| Formula | Space group | Functional | Result |
|---|---|---|---|
| Hf5C4N | Immm | r2SCAN | volume of the conventional unit cell (20 atoms) 246.6 Å³ |
| cubic TiRh7 | Fm-3m, no. 225 | MACE-MPA-0 (machine-learned potential) | unit-cell volume 456.3 Å³; number of formula units Z 4; volume per atom 14.26 Å³ |
| Cd2HgTe3 | C222 | Stillinger-Weber (force field) | unit cell volume 813.3 Å³; number of atoms in the cell 24; volume per atom 33.89 Å³ |
| Sc4CI2Br3 | C2/m | r²SCAN+rVV10 | unit-cell volume (20 atoms) 486.6 Å³ |
| PbCdS2 | P3m1 | r2SCAN | unit cell volume 119.8 Å³; number of atoms in the cell 4; volume per atom 29.95 Å³ |
| CoPt3 | Pm-3m | rVV10 | volume of the unit cell (Z = 1) 60.38 Å³ |
| InGaO3 | R3c | PBEsol | unit cell volume (hexagonal axes, Z = 6) 331.8 Å³ |
| beta-SrCN2 | - | PBEsol | unit cell volume (hexagonal axes, 12 atoms) 202.6 Å³ |